formula	functional	remark	result
P41212 SiO2(100) on Ibam Na3AgO2(112)	r²SCAN+rVV10 with HSE06 band edges	-	hole barrier from SiO2 into Na3AgO2 -4.17 eV; electron barrier from Na3AgO2 into SiO2 1.09 eV
F-43m InAs(110) on Fd-3m ZnGa2O4(110)	r²SCAN+rVV10 with HSE06 band edges	-	hole barrier from InAs into ZnGa2O4 2.95 eV; electron barrier from ZnGa2O4 into InAs -1.18 eV
Fm-3m PbS(110) on Aea2 Si2CN4(100)	r²SCAN+rVV10 with HSE06 band edges	-	hole barrier from PbS into Si2CN4 2.11 eV; electron barrier from Si2CN4 into PbS -3.21 eV
Cmcm NaAlF4(010) on P-6m2 InSe(0001)	r²SCAN+rVV10 with HSE06 band edges	-	hole barrier from NaAlF4 into InSe -3.95 eV; electron barrier from InSe into NaAlF4 4.24 eV
P2/c ZnWO4 (010)/I41/a CaWO4 (101)	r²SCAN+rVV10 with HSE06 band edges	-	hole barrier from ZnWO4 into CaWO4 -0.500 eV; electron barrier from CaWO4 into ZnWO4 -1.73 eV
P31c Si3N4 (10-10)/Fd-3m MgAl2O4 (110)	r²SCAN+rVV10 with HSE06 band edges	-	hole barrier from Si3N4 into MgAl2O4 1.91 eV; electron barrier from MgAl2O4 into Si3N4 0.78 eV
I-42d AgAlS2 (101)/I-42d MgGeP2 (101), coincidence cell 2	HSE06	this method missed its lab check	hole barrier from AgAlS2 into MgGeP2 -0.36 eV; electron barrier from MgGeP2 into AgAlS2 0.75 eV
Pmc21 InGaN2 (100) [wurtzite (11-20)]/Imma Zn2SnO4 (101) [spinel (111)]	r²SCAN+rVV10 with HSE06 band edges	-	hole barrier from InGaN2 into Zn2SnO4 1.76 eV; electron barrier from Zn2SnO4 into InGaN2 0.537 eV
P-4m2 InGaSb2 (001) [zincblende (100)]/F-43m CdSe (100), coincidence cell 3	r²SCAN+rVV10 with dielectric-dependent hybrid r²SCAN band edges	not checked against measurements	hole barrier from InGaSb2 into CdSe 1.49 eV; electron barrier from CdSe into InGaSb2 -0.21 eV
Cmcm BaPdS2(110) on I-42d AgAlSe2(110)	r²SCAN+rVV10 with HSE06 band edges	-	hole barrier from BaPdS2 into AgAlSe2 0.34 eV; electron barrier from AgAlSe2 into BaPdS2 -0.77 eV
P63/mmc MnTe (10-10)/Pnma BaH2 (001)	r²SCAN+rVV10 with HSE06 band edges	-	hole barrier from MnTe into BaH2 1.47 eV; electron barrier from BaH2 into MnTe -1.35 eV
P-3m1 CaZn2P2(0001) on P2/c GdTaO4(010)	r²SCAN+rVV10 with HSE06 band edges	4f levels left out	hole barrier from CaZn2P2 into GdTaO4 4.46 eV; electron barrier from GdTaO4 into CaZn2P2 0.351 eV
Fdd2 Ba3P4 (110)/Fm-3m KF (100)	r²SCAN+rVV10 with HSE06 band edges	-	hole barrier from Ba3P4 into KF 5.46 eV; electron barrier from KF into Ba3P4 -1.87 eV
Fm-3m CaTe (100)/Pmn21 Cu2HgSiS4 (110)	r²SCAN+rVV10 with HSE06 band edges	-	hole barrier from CaTe into Cu2HgSiS4 0.196 eV; electron barrier from Cu2HgSiS4 into CaTe 0.579 eV
P4/ncc Sr3SiO5 (101)/Fm-3m SrSe (100)	r²SCAN+rVV10 with HSE06 band edges	-	hole barrier from Sr3SiO5 into SrSe -1.26 eV; electron barrier from SrSe into Sr3SiO5 1.42 eV
Pm-3m PbTiO3 (110)/R-3c AlF3 (10-14)	r²SCAN+rVV10 with HSE06 band edges	-	hole barrier from PbTiO3 into AlF3 3.93 eV; electron barrier from AlF3 into PbTiO3 -4.11 eV
C2/c Li3TaO4 (001)/F-43m CdS (100)	r²SCAN+rVV10 with HSE06 band edges	-	hole barrier from Li3TaO4 into CdS -1.39 eV; electron barrier from CdS into Li3TaO4 2.66 eV
Aea2 Si2CN4(100) on F-43m NbRuSb(110)	r²SCAN+rVV10 with HSE06 band edges	-	hole barrier from Si2CN4 into NbRuSb -2.42 eV; electron barrier from NbRuSb into Si2CN4 2.35 eV
F-43m ScPtSb (110)/P-43m Cu3TaSe4 (110)	r²SCAN+rVV10 with HSE06 band edges	-	hole barrier from ScPtSb into Cu3TaSe4 1.46 eV; electron barrier from Cu3TaSe4 into ScPtSb -0.161 eV
Pnma SrIn2O4 (100)/P63/mmc GaSe (0001)	r²SCAN+rVV10 with HSE06 band edges	-	hole barrier from SrIn2O4 into GaSe 0.0136 eV; electron barrier from GaSe into SrIn2O4 1.71 eV
F-43m Li2AgSb(100) on Fm-3m PbSe(100)	r²SCAN+rVV10 with HSE06 band edges	-	hole barrier from Li2AgSb into PbSe 1.43 eV; electron barrier from PbSe into Li2AgSb 1.79 eV
P-3m1 Ba3MgNb2O9(01-11) on P42/ncm AuBr(001)	r²SCAN+rVV10 with HSE06 band edges	-	hole barrier from Ba3MgNb2O9 into AuBr -0.429 eV; electron barrier from AuBr into Ba3MgNb2O9 1.33 eV
P41212 TeO2 (100)/I-42m Zr3GeO8 (001)	r²SCAN+rVV10 with HSE06 band edges	-	hole barrier from TeO2 into Zr3GeO8 1.72 eV; electron barrier from Zr3GeO8 into TeO2 0.13 eV
Fm-3m Mg2Ge(111) on Pnma InSbS3(001)	r²SCAN+rVV10 with HSE06 band edges	-	hole barrier from Mg2Ge into InSbS3 1.94 eV; electron barrier from InSbS3 into Mg2Ge 0.214 eV
Fd-3m ZnGa2O4 (100)/Pnma MoO3 (100)	r²SCAN+rVV10 with HSE06 band edges	-	hole barrier from ZnGa2O4 into MoO3 0.166 eV; electron barrier from MoO3 into ZnGa2O4 1.38 eV
Pnma MoO3(100) on Pm-3m KMgF3(110)	r²SCAN+rVV10 with HSE06 band edges	-	hole barrier from MoO3 into KMgF3 1.07 eV; electron barrier from KMgF3 into MoO3 -5.52 eV
F-43m CdSe (110)/F-43m InP (110)	HSE06	-	hole barrier from CdSe into InP -0.48 eV
I4/mmm La2O2Te (101)/Pnma Sb2Se3 (100)	r²SCAN+rVV10 with HSE06 band edges	-	hole barrier from La2O2Te into Sb2Se3 0.904 eV; electron barrier from Sb2Se3 into La2O2Te 2.18 eV
R-3m RbLaS2 (0001)/P43212 SiO2 (100)	r²SCAN+rVV10 with HSE06 band edges	-	hole barrier from RbLaS2 into SiO2 1.70 eV; electron barrier from SiO2 into RbLaS2 -2.46 eV
Cmm2 V2MoO8(010) on P63mc ZnS(10-10) [4H polytype]	r²SCAN+rVV10 with HSE06 band edges	-	hole barrier from V2MoO8 into ZnS -1.14 eV; electron barrier from ZnS into V2MoO8 -2.63 eV
Pnma CaTiO3 (001)/Pnma YScO3 (100)	r²SCAN+rVV10 with HSE06 band edges	-	hole barrier from CaTiO3 into YScO3 -0.112 eV; electron barrier from YScO3 into CaTiO3 -2.49 eV
I4/mmm Rb2HgO2(001) on P4mm BaTiO3(100), fit 2	r²SCAN+rVV10 with HSE06 band edges	-	hole barrier from Rb2HgO2 into BaTiO3 2.53 eV; electron barrier from BaTiO3 into Rb2HgO2 2.64 eV